DFT results

Q: What does PBE give for orthorhombic Ga2Ni2CaLi [Cmcm]?
A: The unit cell volume (Z = 4) is 391.0 Å³.